{"compound": "Li₂TaNbO₆", "space_group": "R3", "method": "DFT-PBE", "cell volume V (hexagonal axes) [Å³]": 325.7, "number of formula units Z": 3}
{"compound": "TiNbC", "space_group": "R3m", "method": "DFT (r2SCAN)", "cell volume V (hexagonal axes) [Å³]": 491.5, "number of atoms in the cell": 36, "volume per atom [Å³]": 13.65}
{"compound": "Ba2SrCa", "space_group": "Cmmm", "method": "DFT (r2SCAN)", "cell volume V (8 atoms) [Å³]": 458.2}
{"compound": "MgFe₁₀V₆O₂₄", "space_group": "C2/m", "method": "DFT (r2SCAN)", "cell volume V [Å³]": 870.0, "number of formula units Z": 2}